Computed values

compound & symmetry & system & functional & remark & result \\
\hline
Ta$_{3}$HfCN$_{3}$ & P3m1 & - & WC & doubtful: it includes the strain energy of another functional's geometry & formation energy -1.22 eV/atom \\
U$_{2}$TlK$_{3}$Se$_{6}$ & C2/m & - & r2SCAN+rVV10 & - & E_above_hull 27 meV/atom; cohesive energy of the solid 4.22 eV/atom; mass density 5.72 g/cm³; formation energy with SOC -1.427 eV/atom \\
VErCsBr$_{6}$ & P312 & - & r2SCAN+U+rVV10 shifted to the HSE06 gap & 4f levels left out & photon energy at which the direct absorption coefficient reaches 1 μm⁻¹ 4.29 eV; calculated optical absorption onset relative to E$_{g}$ 0.11 eV; photon energy at which the direct absorption coefficient reaches 10 μm⁻¹ 5.99 eV; direct optical absorption coefficient α at λ = 589 nm 0.00 per μm; ideal solar cell efficiency η (thickness L = 0.5 μm, direct absorption) 0.0 % \\
Zn$_{2}$CdMgS$_{4}$ & Cm & (001) in-plane biaxial strain of +2.4% & GGA-PBEsol & - & V/N 21.7 A^3/atom \\
Sn$_{2}$K$_{2}$S$_{5}$ & C2/c & - & r2SCAN+rVV10 & - & shear modulus 17 GPa; elastic modulus (E) 43 GPa \\
HgMg$_{3}$Se$_{4}$ & Pm$\bar{3}$m & - & r²SCAN & - & formation energy -1.09 eV/atom \\
C$_{8}$H$_{6}$Se$_{2}$ & P2$_{1}$/c & at 4 GPa & HSE06+BSE & - & E$_{B}$ of the lowest-lying direct exciton 0.573 eV; optical gap (lowest bright exciton) 2.603 eV \\
CaIr4Si2 & P42/mnm & - & r²SCAN & - & interband imaginary permittivity ε″ at 0.5 eV 43; interband imaginary permittivity ε″ at 0.75 eV 27; interband imaginary permittivity ε″ at 1 eV 23; interband imaginary permittivity ε″ at 1.25 eV 23; interband imaginary permittivity ε″ at 1.5 eV 23; interband imaginary permittivity ε″ at 2 eV 21 \\
Sn$_{4}$Bi$_{2}$Se$_{7}$ & C2/m & - & HSE06+SOC & - & smallest eigenvalue of the σ/τ tensor at zero doping and 300 K 4.0 ×10¹⁸ per Ω m s; smallest eigenvalue of the σ/τ tensor at zero doping and 600 K 7.3 ×10¹⁸ per Ω m s; smallest eigenvalue of the σ/τ tensor at zero doping and 900 K 10 ×10¹⁸ per Ω m s \\
CaAuBF$_{10}$ & P3 & - & HSE & - & calculated E$_{g}$^dir 4.52 eV \\
ScTiOsO6 & P1 & - & r2SCAN+U & - & calculated E$_{g}$^dir 1.06 eV \\
HfZrO$_{4}$ (HZO) & Pm & - & GGA-PBEsol & - & incompressibility 240 GPa \\
Zn$_{7}$MgGe$_{4}$ & P$\bar{4}$3m & - & GGA-PBEsol & - & V/N 17.9 A^3/atom \\
ZnAuHfSc & P4mm & - & GGA-PBEsol & - & ρλ along the c-axis 16.05 10⁻¹⁶ Ω m²; ν$_{H}$ 0.345; longitudinal wave velocity of the polycrystalline aggregate 3.902 km s⁻¹; speed of sound (shear waves, polycrystal) 1.900 km s⁻¹; Debye temperature from elastic constants 241.5 K \\
NbCu$_{3}$S$_{3}$Se & R3m & $\mathrm{Mg_{Cu}}$ defect, 1/12 substitution & DD-PBE0 & - & calculated largest gap near E$_{F}$ 1.675 eV; calculated gap between the highest occupied and lowest unoccupied levels 0.427 eV; total spin moment m$_{s}$ of the cell 1 μB; largest local magnetic moment (spin contribution) 0.425 μB \\
AlPd$_{3}$AgNi & P$\bar{6}$m2 & - & r²SCAN & - & formation energy -0.21 eV/atom \\